Simulation summary

Crystal	Space group	Method	Result	lab value
SrLaON	#160	r2SCAN	electronic permittivity 5.40; ionic permittivity 33.7; refractive index 2.32; birefringence 0.182; reflectance below the gap 0.159; electronic polarisability 10.3 Å³ per formula unit	-
KSrAsO4·8H2O	#109	HSE06	electronic permittivity 2.25; refractive index 1.50; birefringence 0.017; reflectance below the gap 0.040; electronic polarisability 20.8 Å³ per formula unit	-
Ca3ZnCoO6	#15	HSE06	electronic permittivity 4.48; refractive index 2.12; birefringence 0.140; reflectance below the gap 0.128; electronic polarisability 16.0 Å³ per formula unit	-
Ba2TaVO6	I4/mmm	r2SCAN+U and HSE06	electronic permittivity 4.75; ionic permittivity 24.0; refractive index 2.18; birefringence 0.048; reflectance below the gap 0.138; electronic polarisability 17.6 Å³ per formula unit	-
ZnAl2VO6	#15	HSE06	electronic permittivity 3.61; refractive index 1.90; birefringence 0.124; reflectance below the gap 0.096; electronic polarisability 12.1 Å³ per formula unit	-
scheelite-type SrZnF4	-	HSE06	electronic permittivity 2.14; refractive index 1.46; birefringence 0.004; reflectance below the gap 0.035; electronic polarisability 5.66 Å³ per formula unit	refractive index 1.455 (at 589 nm, mean index of uniaxial crystal)
Zn2ScAsO6	#15	HSE06	electronic permittivity 3.76; refractive index 1.94; birefringence 0.114; reflectance below the gap 0.102; electronic polarisability 12.6 Å³ per formula unit	-
dissakisite CaLaMgAl2Si3O12(OH)	-	HSE06	electronic permittivity 2.99; refractive index 1.73; birefringence 0.020; reflectance below the gap 0.072; electronic polarisability 22.2 Å³ per formula unit	-
InGeF5	#71	HSE06	electronic permittivity 2.51; refractive index 1.58; birefringence 0.081; reflectance below the gap 0.051; electronic polarisability 9.19 Å³ per formula unit	-
Mg2TeO5	C2/c	r2SCAN	electronic permittivity 3.29; ionic permittivity 6.60; refractive index 1.81; birefringence 0.071; reflectance below the gap 0.084; electronic polarisability 9.17 Å³ per formula unit	-
HoTaO4	#15	HSE06	electronic permittivity 4.11; refractive index 2.03; birefringence 0.111; reflectance below the gap 0.115; electronic polarisability 8.81 Å³ per formula unit	-
NaBaBO3	#12	r2SCAN	electronic permittivity 2.96; ionic permittivity 6.91; refractive index 1.72; birefringence 0.049; reflectance below the gap 0.070; electronic polarisability 7.63 Å³ per formula unit	-